Calculations on O6Pb2SnTi in Pmm2, orthorhombic with SevenNet-l3i5 (machine-learned potential) yield a unit-cell volume of 137.9 Å³ and a number of atoms in the cell of 10.
With GGA-PBEsol, we obtain for AsLaOPt in P4/nmm, tetragonal a unit cell volume of 145.0 Å³ and a number of atoms in the cell of 8.
Calculations on H5LaNaRh in P4/nmm, tetragonal with r²SCAN yield a unit cell volume of 204.2 Å³, a number of formula units Z of 2 and a volume per atom of 12.76 Å³.
Calculations on HfO6Y3 in P2_1/m, monoclinic with r²SCAN yield a unit-cell volume of 262.2 Å³, a number of formula units Z of 2 and a volume per atom of 13.11 Å³.
With mBEEF, we obtain for pyrite-type PbO2 in Pa-3 a cell volume (Z = 4) of 156.1 Å³.
Calculations on CCdN2 in I-42d, tetragonal with optB86b-vdW yield a volume of the unit cell of 531.7 Å³, a number of atoms in the cell of 32 and a volume per atom of 16.61 Å³.
Calculations on HfN6Nb4Zr in C2/m, monoclinic with PW91 yield a unit cell volume of 272.4 Å³ and a number of atoms in the cell of 24.
With r²SCAN, we obtain for TiNi6Ga in P4/mmm a unit-cell volume of 89.59 Å³ and a number of formula units Z of 1.
Calculations on SiTe in Cmc2_1, orthorhombic with rVV10 yield a unit cell volume of 235.0 Å³, a number of formula units Z of 4 and a volume per atom of 29.38 Å³.
With LDA, we obtain for As2Cd2PSbSi2 in C2, monoclinic a unit cell volume of 381.0 Å³, a number of atoms in the cell of 16 and a volume per atom of 23.82 Å³.
Calculations on CoPPd5 in P4/mmm, tetragonal with r²SCAN yield a cell volume of 102.3 Å³ and a number of atoms in the cell of 7.
With r2SCAN+rVV10, we obtain for NiCu3 in P4/mmm a volume of the conventional unit cell of 44.00 Å³, a number of formula units Z of 1 and a volume per atom of 11.00 Å³.
With PET-MAD-S 1.6 (machine-learned potential), we obtain for BeCd2HgTe4 in Pm, monoclinic a conventional cell volume (8 atoms) of 253.0 Å³ and a volume per atom of 31.63 Å³.
Calculations on La2SbTe in R3m with r²SCAN yield a conventional cell volume (hexagonal axes, 12 atoms) of 422.9 Å³.
With r²SCAN, we obtain for CoIr2Nb in Cmcm, orthorhombic a cell volume (Z = 4) of 222.9 Å³ and a volume per atom of 13.93 Å³.
Calculations on Mn2O5Y2 in Pnnm, orthorhombic with r2SCAN+U yield a unit cell volume of 246.6 Å³, a number of atoms in the cell of 18 and a volume per atom of 13.70 Å³.
With r²SCAN, we obtain for NiRhPtSn in F-43m a conventional cell volume of 238.1 Å³, a number of atoms in the cell of 16 and a volume per atom of 14.88 Å³.
With GGA-PBEsol, we obtain for LiMnBi in P4/nmm a unit cell volume (6 atoms) of 134.6 Å³ and a volume per atom of 22.44 Å³.
Calculations on As2GaIn in Cm, monoclinic with GGA-PBEsol yield a volume of the conventional unit cell of 608.6 Å³ and a number of atoms in the cell of 24.
Calculations on SbSrY in P4/nmm, tetragonal with r2SCAN+rVV10 yield a cell volume (6 atoms) of 196.8 Å³.
Calculations on N2OScTa in Fmm2, orthorhombic with SCAN yield a volume of the unit cell of 509.3 Å³ and a number of atoms in the cell of 40.
Calculations on B4La in P4/mbm, tetragonal with HSE06 yield a volume of the unit cell (20 atoms) of 221.4 Å³ and a volume per atom of 11.07 Å³.
Calculations on In2SSe in R3m, rhombohedral with GGA-PBEsol yield a cell volume V (hexagonal axes) of 286.3 Å³ and a number of atoms in the cell of 12.
With PET-OMat-S (machine-learned potential), we obtain for AuCs2Sb in Cmcm, orthorhombic a cell volume V (16 atoms) of 700.7 Å³.